| Formula | Symmetry | Case | Theory | Remark | Result |
|---|---|---|---|---|---|
| InGa5As4 | R3m | - | r2SCAN+rVV10 | - | colour parameter L* 67; CIE 1976 a* coordinate -2; CIELAB b* -7; C* 7 |
| In3Al5P6Sb2 | Cm | neutral Sb_In (site 3 of 3), supercell size: 48 atoms | WC | - | D(E) averaged from about 0.4 eV below to about 0.4 eV above E_F 0.097 states/eV per atom |
| Sc2AgAl9 | P4/mmm | - | r2SCAN | - | interband ε_2 at 0.5 eV 68; interband ε_2 at 0.75 eV 50; interband ε_2 at 1 eV 42; interband ε_2 at 1.25 eV 45; interband ε_2 at 1.5 eV 54; interband ε_2 at 2 eV 36 |
| AgAl5S8 | Pmma | - | r2SCAN+rVV10 | - | formation energy from the elements -1.2 eV/atom |
| ErHf3Ru4 (100) surface | Im-3m | - | r2SCAN | - | vacuum work function 3.7 eV |
| NiVSbO6 | P-31c | - | HSE06 | - | calculated E_gap 2.5 eV |
| BaCaAl4Se4Te4 | C222 | - | B1WC | - | calculated E_gap 3.0 eV |
| Sr2ZnAsP | Cmc21 | at 600 K | r2SCAN+rVV10 | - | frequency at which the normalised accumulated lattice thermal conductivity reaches 50% 45 cm-1; frequency at which the normalised accumulated lattice thermal conductivity reaches 90% 129 cm-1 |
| TlBrF | Pm | - | HSE06 | - | calculated minimum direct band gap 2.66 eV; calculated band gap including spin-orbit coupling 2.47 eV; calculated minimum vertical band gap in the presence of SOC 2.62 eV |
| LiFe2IO6 | R3 | - | r2SCAN | doubtful | electron band mass 4.36 m₀ |
| Ru(TeO3)2 | P21/c | - | r2SCAN | - | hydrostatic pressure coefficient of the energy gap 34.2 meV/GPa; calculated volumetric deformation potential of the energy gap -0.97 eV; calculated dE_g^dir/d ln V -0.97 eV; d(log moment)/d(log volume) 0.01; incompressibility K 28.4 GPa |
| Ca8In2Sn | C2/m | - | r2SCAN | - | bulk modulus K 28 GPa |